| compound | space group | case | functional | result |
|---|---|---|---|---|
| Sc₄CSb₂ | I4/mmm | - | r2SCAN meta-GGA | average Bader volume per Sc atom 11.9 Å^3; average Bader volume per C atom 16.5 Å^3; average Bader volume per Sb atom 41.2 Å^3 |
| BiDyBa₂O₆ | Fm-3m | - | r2SCAN meta-GGA | rigidity modulus 77.1 GPa; Young modulus 193 GPa; Poisson ratio 0.25; density 7.74 g/cm³; incompressibility K 131 GPa; universal anisotropy index A^U 0.21 |
| InTi₆C | R-3 | - | r2SCAN meta-GGA | incompressibility K 125 GPa |
| MoZr₁₅O₃₂(2-10) surface | P1 | - | r2SCAN meta-GGA | surface energy γ 1.3 J/m2 |
| InP(110)/rhombohedral BaTiO₃(11-20) stack | - | - | r²SCAN+rVV10 | ideal work of separation (W_sep) 1.12 J/m2; smallest cross-interface atomic separation 2.22 Å; dipole-induced potential shift at the interface 1.63 eV |
| Mg₂ScO₅B | Pbam | - | r²SCAN shifted to the HSE06 gap | absorption threshold for vertical transitions at α = 1 μm⁻¹ 6.65 eV; theoretical offset of the absorption onset above the band gap 0.05 eV; absorption threshold for vertical transitions at α = 10 μm⁻¹ 6.96 eV; direct-transition absorption coefficient α(589 nm) 0.00 per μm; ideal solar conversion efficiency of a 0.5 micron thick PV cell without phonon-assisted absorption 0.0 % |
| Ce₂Tl₃NaSe₆ | C2/m | - | r²SCAN+rVV10 shifted to the HSE06 gap | theoretical offset of the absorption onset above the band gap 0.37 eV; absorption threshold for vertical transitions at α = 10 μm⁻¹ 1.94 eV; direct-transition absorption coefficient α(589 nm) 20 per μm; ideal solar conversion efficiency of a 0.5 micron thick PV cell without phonon-assisted absorption 23.2 % |
| InPd₆La | P4/mmm | - | r2SCAN meta-GGA | indium 5s occupation number per atom 1.2; indium 5s band centre (filled states only, Fermi level at zero) -5.51 eV; indium 5p occupation number per atom 1.8; indium 5p band centre (filled states only, Fermi level at zero) -3.71 eV |
| Ti₅O₉ | P1 | - | r²SCAN+U | logarithmic volume derivative of the magnetic moment -0.01; incompressibility K 189 GPa |
| LiBO2 | I-42d | Ge on B's site | HSE06 hybrid DFT | transition level (+/-) above Ev 5.93 eV; transition level (+/-) below Ec 3.29 eV; double acceptor level (-/2-) above Ev 8.51 eV; double acceptor level (-/2-) below Ec 0.70 eV; triple acceptor level (2-/3-) above Ev 8.68 eV; triple acceptor level (2-/3-) below Ec 0.53 eV |
| Ta₄TiSr₃O₁₅ | Pc | - | r2SCAN meta-GGA | formation enthalpy -3.3 eV per atom |
| Zn₄SSePo₂ | I-42m | uniaxial strain ∥ [110]: +1% | DFT-LDA | theoretical VBM–CBM gap 0.0 eV |